Computed values

formula; space group; case; theory; remark; result; expt.
HfTaMn4; #187; -; r2SCAN; -; density of electronic states at εF 0.50 per eV per atom; -
Sr3LaAs3; #198; -; r2SCAN+rVV10; -; "second-order elastic constant C11 96.9 GPa; second-order elastic constant C12 19.7 GPa; second-order elastic constant C44 23.0 GPa"; -
IrAsP; P21/c; -; r2SCAN; -; "average Bader charge of Ir -0.18 e; average Bader charge of As 0.15 e; average Bader charge of P 0.03 e"; -
NaBi4Mg2O4F9; #139; -; HSE06; -; ΔHf -2.43 eV atom⁻¹; -
AlBiO3; C2/m; +2% biaxial strain in the (001) plane, other dimensions held; PET-OMat-S+D3(BJ) (machine-learned potential); -; "elastic strain energy 8.109 meV per atom; mean in-plane stress σ∥ (positive = tensile) 4.968 GPa"; -
chalcopyrite cadmium germanium phosphide; #122; -; LDA; without LO-TO splitting; top zone-centre optical mode 384 cm-1; -
BaCaF4; #141; -; r2SCAN; -; bulk modulus B 72 GPa; -
inverse spinel zinc orthostannate; #74; Co on the Sn site (Co_Sn); r2SCAN with HSE06 band edges; -; "ZPL (h⁺ capture at q = -1) 1.67 eV; E_rel (h⁺ capture at q = -1) 0.55 eV; mean phonon energy of the q → q + 1 hole-capture transition with q = -1 57 meV; Huang–Rhys factor (lower bound) for hole capture in the -1 charge state 9.6; classical hole capture barrier from the configuration coordinate diagram (initial charge -1) 0.57 eV; free-to-bound emission peak (radiative hole capture, initial q = -1) 1.12 eV"; -
Ag2ZnGeTe4; I-42m; -; r2SCAN+rVV10; -; "phonon mean free path at 50% cumulative lattice thermal conductivity at 300 K (BTE, r2SCAN) 20.0 nm; relative weight of four-phonon processes in the scattering of heat-conducting phonons at 300 K (r2SCAN Boltzmann transport) 24.5 %"; -
antiperovskite Sr3PbO; #221; -; r2SCAN+rVV10; -; bulk modulus B 49 GPa; -
Ni6Sn2P; P-62m; -; r2SCAN; -; mean atomic volume 13.1 Å³/atom; -
FeNiSi; #62; -; r2SCAN; -; "second-order elastic constant C11 198 GPa; second-order elastic constant C12 147 GPa; second-order elastic constant C13 111 GPa; second-order elastic constant C22 276 GPa; second-order elastic constant C23 127 GPa; second-order elastic constant C33 354 GPa"; -
SrCa2Zn2Ga2; R-3m; neutral Ga interstitial, 28-atom cell; vdW-DF3-opt2; -; density of states N(E) averaged over approximately EF ± 0.4 eV 0.429 states/eV per atom; -
KCu2Cl4F; #2; -; r2SCAN; -; ΔHf -1.33 eV atom⁻¹; -
SrGeWO6; #149; -; r2SCAN; -; bulk modulus B 110 GPa; -
Co5Ni3Al18; Cm; -; r2SCAN; -; "shear modulus of elasticity 97.9 GPa; modulus of elasticity in tension 238 GPa; lateral contraction ratio ν 0.22; D_calc 4.50 g/cm3; modulus of hydrostatic compression 139 GPa; A^U 0.08"; -
GeSeS; #25; -; r2SCAN+rVV10; -; "hull distance 50 meV per atom; cohesive energy Ec 3.58 eV atom⁻¹; D_calc 4.19 g/cm3"; GeSeS (α): density 4 g/cm³
ErScS3; #62; -; r2SCAN; -; "second-order elastic constant C44 21.9 GPa; second-order elastic constant C55 52.1 GPa; second-order elastic constant C66 47.5 GPa"; -
CuTiPSe5; #2; Ti vacancy defect (Vac_Ti), 2i site at (0.23, 0.5, 0.5); r2SCAN+rVV10 with HSE06 band edges; further charges may be stable; "ZPL energy for electron capture by the -1 charge state 0.54 eV; Franck–Condon shift for electron capture at charge -1 0.16 eV; average phonon energy for electron capture in charge state -1 32 meV; lower limit of the Huang-Rhys parameter for electron capture at q = -1 5.1; classical energy barrier to non-radiative electron capture by the defect in charge state -1 0.22 eV; emission peak energy for radiative electron capture in charge state -1 0.38 eV"; -
tetragonal scheelite BiVO4; I41/a; interstitial V; HSE06; -; "transition level (2+/0) above Ev 2.24 eV; transition level (2+/0) below Ec 1.05 eV; acceptor level (0/1-) above Ev 2.68 eV; acceptor level (0/1-) below Ec 0.61 eV"; -
rhombohedral GeSb2Te4(0001) on top of zircon-type CaCrO4(100); -; -; r2SCAN+rVV10 with HSE06 band edges; -; valence band discontinuity ΔEv (positive if higher in GeSb2Te4) 3.37 eV; -
Ag4MnTe4; #121; -; r2SCAN+rVV10; -; largest on-site spin moment (sphere-integrated) 4.19 μ_B; -
melt-quenched amorphous BCNH (atomic ratio B:C:N:H = 47:7:41:5, 2.951 g/cc); -; -; r2SCAN+rVV10; "a learned potential made the glass; this method failed its lab check; its conductivities tend to be low"; AF thermal conductivity at 600 K 3.16 W/mK; -
Sr2Zn4Ga3Sn; #115; (001) facet, terminated by half a layer of Zn, with Sr beneath and, on the other side, terminated by half a layer of Zn, with GaSn beneath; r2SCAN; -; "mean surface energy γ 1.04 J/m^2; mean tensile surface stress averaged over in-plane directions 0.2 N/m"; -